Calculated properties

According to DFT-PBEsol, Fe$_{8}$CoNi [P3m1] has a formation energy of 0.00 eV/atom.

According to DFT (r2SCAN), MgScO(BO3) [Pmc21] (remark: signs depend on the cell's orientation) has an ionic contribution to the Pockels coefficient r$_{33}$ of -1.48 pm/V, an ionic contribution to the Pockels coefficient r$_{51}$ of 0.36 pm/V, an ionic contribution to the Pockels coefficient r$_{42}$ of -0.67 pm/V, an ionic contribution to the Pockels coefficient r$_{13}$ of 0.19 pm/V and an ionic contribution to the Pockels coefficient r$_{23}$ of -0.03 pm/V.

At the DFT (r2SCAN) level, the (010) surface of NdP5 [P21/m] (ending in half a plane of NdP over P, from the bulk band edges) (remark: 4f levels left out) shows a surface IP of 4.51 eV.

According to r²SCAN+rVV10, Sc$_{3}$ZrSb$_{4}$ [Cmmm] has a Fermi-level density of states of 0.30 per eV per atom.

At the DFT (r2SCAN) level, SrLaAuSi$_{3}$ [Fmmm] shows an elastic tensor component C$_{44}$ of 48.1 GPa, an elastic tensor component C$_{55}$ of 65.5 GPa and an elastic tensor component C$_{66}$ of 50.4 GPa.

At the DFT (r2SCAN) level, LiAg$_{3}$Cl$_{6}$ [Cmmm] shows a worst-axis ρ$_{0λ}$ of 261 ×10⁻¹⁶ Ω m².

According to r²SCAN with HSE06 band edges, a silicon monovacancy in 4H-SiC [P6$_{3}$mc] (Wyckoff 2a (0, 0, 0), at the chemical potential limit that most favors the defect) has a formation energy in the +2 charge state with the Fermi level at the valence band maximum of 3.28 eV, a formation energy in the +1 charge state with the Fermi level at the valence band maximum of 4.70 eV, a formation energy in the -1 charge state with the Fermi level at the valence band maximum of 8.36 eV, a formation energy in the -2 charge state with the Fermi level at the valence band maximum of 10.88 eV, a formation energy in the -3 charge state with the Fermi level at the valence band maximum of 13.78 eV and a formation energy in the -4 charge state with the Fermi level at the valence band maximum of 17.02 eV.

At the DFT (r2SCAN) level, Ti$_{2}$Co$_{6}$C [Fm$\bar{3}$m] shows an absorptive part of the interband relative permittivity at 3 eV of 21 and an absorptive part of the interband relative permittivity at 5 eV of 10.

At the DFT (r2SCAN) level, Cr$_{3}$C$_{2}$ [Cmcm] shows a magnetization M of 0.00 μB/atom.

At the DFT (r2SCAN) level, V$_{2}$Ti$_{2}$O$_{7}$ [Fd$\bar{3}$m] shows an electron effective mass of 0.93 mₑ.

According to DFT (r2SCAN), Ca$_{2}$Au$_{3}$Ge [Pmm2] has an absorptive part of the interband relative permittivity at 0.5 eV of 11, an absorptive part of the interband relative permittivity at 0.75 eV of 15, an absorptive part of the interband relative permittivity at 1 eV of 25, an absorptive part of the interband relative permittivity at 1.25 eV of 30, an absorptive part of the interband relative permittivity at 1.5 eV of 20 and an absorptive part of the interband relative permittivity at 2 eV of 11.

At the DFT (r2SCAN) level, BaSrLaBiO6 [Pc] (at 300 K) shows a frequency at which the normalised accumulated lattice thermal conductivity for 100 nm crystallites reaches 50% of 48 cm⁻¹ and a frequency at which the normalised accumulated lattice thermal conductivity for 100 nm crystallites reaches 90% of 189 cm⁻¹.